Calculated properties

formula  space group  case  theory  remark  calculated band gap [eV]  lab value
LaCrO4(OH)  P21/c  -  DFT-HSE06  -  3.93  -
MgAsP  C222, #21  shear strain of +2.25% between the [001] and [010] directions  DFT-HSE06  -  1.75  -
ordered Hf₀.₂₅Zr₁.₇₅O₃S  P222₁, #17  -  DFT-HSE06  -  2.01  -
InIrZrMg  F4̄3m, #216  -  DFT (LDA)  -  0.68  -
Sn₄Ge₇C₅  Pm, #6  -  DFT-HSE06  -  0.00  -
MgCu2SnTe4  P-42m  -  LAK  -  0.00  -
Pd₆TiSc  P4/mmm, #123  -  DFT-PBEsol  -  0.00  -
CuAu₂  Immm, #71  fixed Au₂Ag cell  optB88-vdW  -  0.00  -
Tl3PmS3  P21/m  -  DFT-HSE06  4f levels left out  1.67  -
Sc₃SbTe₂  Immm, #71  -  r2SCAN+rVV10  -  0.00  -
InTlRb₂O₄  P2/m, #10  biaxial ε_∥ = -2%, (010) plane  DFT-HSE06  -  2.51  -
SnPtLaSi  Cmcm, #63  -  optB88-vdW  -  0.00  -
AlBN₂  Pmn2₁, #31  at 16 GPa  LAK  -  5.39  -
Pd2NiGe4  R-3m  -  HISS  -  0.00  -
GaHg₂AgS₄  I4̄2m, #121  -  DFT-HSE06  -  1.19  -
Co₄WTa₅  P4/mmm, #123  -  DFT-HSE06  -  0.00  -
InAu2Bi  Pm  at 8 GPa  HSEsol  doubtful: it relaxed to a cell whose proportions differ from the given one's by over 8%  0.00  -
La3Mg7Al4  C2/m  -  DFT-r2SCAN  -  0.00  -
NbY₂KO₆  C2/m, #12  -  DFT-HSE06  -  5.35  -
OsI₂F₂  Cmmm, #65  -  DFT-HSE06  -  1.66  -
C₁₆H₁₄S₄  P2₁/c, #14  -  DFT-HSE06  -  2.86  -
Pu₃Na₄SbS₈  R3̄m, #166  -  DFT-HSE06  -  2.28  -
LiF  -  +1.6% biaxial strain in (110), no Poisson relaxation  DFT-HSE06  -  11.14  unstrained LiF (Fm-3m): band gap = 13.6 eV (direct, at zone centre)
BiMg2RhO6  R3  -  DFT-HSE06  -  1.04  -